Computed values

At the r²SCAN level, Ag$_{2}$Au$_{2}$Bi (C2/m, monoclinic) shows a states at the Fermi level of 0.25 per eV per atom. According to r²SCAN, Mg2AlSi (P21/m) has a states at the Fermi level of 0.23 per eV per atom. According to r²SCAN, FeRh$_{5}$Zn$_{2}$B$_{2}$ (P4/mbm, tetragonal) has a states at the Fermi level of 0.26 per eV per atom. According to r²SCAN, AuNi$_3$N (Pmmm, orthorhombic) has a states at the Fermi level of 0.58 per eV per atom. At the r²SCAN level, Mo$_{2}$Ni$_{3}$Si (P6$_{3}$/mmc, hexagonal) shows a states at the Fermi level of 0.72 per eV per atom. According to r²SCAN, pyrite-type platinum diantimonide has a states at the Fermi level of 0.045 per eV per atom. At the r²SCAN level, ordered LiMg$_{0.5}$Hg$_{2}$Cd$_{0.5}$ (R$\bar{3}$m, rhombohedral) shows a states at the Fermi level of 0.25 per eV per atom. At the r²SCAN level, Y$_{5}$Sn$_{3}$C (P6$_{3}$/mcm, hexagonal) shows a states at the Fermi level of 0.66 per eV per atom. According to r²SCAN, Ba$_{2}$Pd$_{3}$Sn$_{5}$ (Ibam, orthorhombic) has a states at the Fermi level of 0.38 per eV per atom. At the r²SCAN level, Sc$_{3}$Mg$_{2}$Zr$_{3}$ (Immm, orthorhombic) shows a states at the Fermi level of 0.60 per eV per atom. At the r²SCAN level, ZrNbW$_{4}$ (F$\bar{4}$3m, cubic) shows a states at the Fermi level of 0.43 per eV per atom. At the r²SCAN level, MgIr2Zn6 (R-3m) shows a states at the Fermi level of 0.26 per eV per atom. At the r²SCAN level, Ni$_{7}$PdSi$_{8}$ (P$\bar{1}$, triclinic) shows a states at the Fermi level of 0.27 per eV per atom. According to r²SCAN, Y$_{8}$P$_{3}$NTe$_{4}$ (R$\bar{3}$m, rhombohedral) has a states at the Fermi level of 0.36 per eV per atom. According to r²SCAN, Ni$_{3}$GeAs (Pmmn, orthorhombic) has a states at the Fermi level of 0.51 per eV per atom. At the r²SCAN level, CoNi$_{3}$ (Pmm2, orthorhombic) shows a states at the Fermi level of 1.32 per eV per atom.